Simulation summary

r²SCAN+rVV10 gives monoclinic SrZr4Te8 (No. 12) a N(EF) with SOC of 0.43 per eV per atom.
When MoSe2 (P63/mmc) is measured, the formation enthalpy is -234.4 kJ/mol (298 K, fluorine combustion calorimetry). AM05 gives 2H-MoSe2 (remark: it relaxed far from the starting structure) a ΔHf of -0.7 eV/atom.
DFT (r2SCAN) predicts that YCuGa (Pnma) (remark: metallic, and in good metals electrons carry most of the heat) has a Pugh's ductility index (B/G) of 1.64, a vl of 4.92 km/s, a vt of 2.85 km/s, an average sound speed v_avg of 3.17 km/s, a θD of 354 K and a minimum phonon thermal conductivity of 0.84 W/(m K).
DFT (PBEsol) predicts that tetragonal Mg2Pt9Ir (No. 123) has a ΔHf of -0.3 eV/atom.
DFT (PBEsol) gives monoclinic Sr2ScNbO6 (No. 12) a softest optical mode frequency at q = 0 (negative if unstable) of 62.49 cm^-1, a relative permittivity εr (electronic contribution, averaged over directions) of 4.977 and a directionally averaged long-wavelength refractive index of 2.231.
r²SCAN with HSE06 band edges predicts that the In vacancy in tetragonal InAlP2 (No. 122) (remark: further charges may be stable) has a zero-phonon line for hole capture in charge state -2 of 1.19 eV, a relaxation energy for hole capture in charge state -2 of 0.22 eV, a mean energy of the phonons coupled to hole capture by a centre of charge -2 of 28 meV, a lower limit on the Huang–Rhys factor for hole capture by a center of charge -2 of 7.7, a classical barrier for nonradiative hole capture in charge state -2 of 1.10 eV and an emission peak energy for radiative hole capture in charge state -2 of 0.97 eV.
hybrid DFT (HSE06) gives a (110)-oriented K2PtCl6-type Rb2ZrCl6 surface (outermost layer a half-occupied layer of Cl, subsurface Rb2ZrCl2, from the bulk band edges) a surface ionization potential (IP) of 8.2 eV.
OFR2 gives trigonal MgZnTe2 (No. 162) (remark: doubtful: the cell and its end members may not have kept one structure) an energy of mixing ΔE_mix (reference states: MgTe and ZnTe, both in space group P63/mmc) of 23.18 meV/atom.
DFT (r2SCAN) gives tetragonal PtAu5Zn8 (No. 82) an imaginary part of the interband dielectric function at 3 eV of 5.7 and an imaginary part of the interband dielectric function at 5 eV of 4.7.
PET-OMAD-S+D3(BJ) (machine-learned potential) predicts that triclinic Hf3PtSe8 (No. 1) (Cm ordering) has a volume of 22 Å³/atom.
DFT (r2SCAN) predicts that a Cl–Ta defect pair (Cl_S–Ta_W) in tungstenite (WS2) (No. 194) has a binding energy of the complex for (Cl_S–Ta_W)⁰ formed from Cl_S⁺¹ + Ta_W⁻¹ (isolated defects minus complex) of 0.74 eV.
r²SCAN+rVV10 predicts that AuGe2Se2 (C2/m) has an imaginary part of the interband dielectric function at 3 eV of 16 and an imaginary part of the interband dielectric function at 5 eV of 9.5.
r²SCAN+U predicts that haradaite (SrVSi2O7) has a stiffness coefficient c11 of 252 GPa, a stiffness coefficient c12 of 41.2 GPa, a stiffness coefficient c13 of 77.3 GPa, a stiffness coefficient c22 of 135 GPa, a stiffness coefficient c23 of 36.0 GPa and a stiffness coefficient c33 of 285 GPa.
r²SCAN with HSE06 band edges gives substitutional K on the Ba site in monoclinic BaSrMgSi2O7 (No. 4) (remark: further charges may be stable) an emission linewidth at 300 K for electron capture by the 0 charge state of 0.76 eV.
DFT (r2SCAN) predicts that orthorhombic Hf6TcFe5 (No. 71) has a ΔHf of -0.2 eV/atom.
DFT (PBEsol) gives monoclinic Zn2SnSeS3 (No. 8) a CBM effective mass of 0.19 m_0.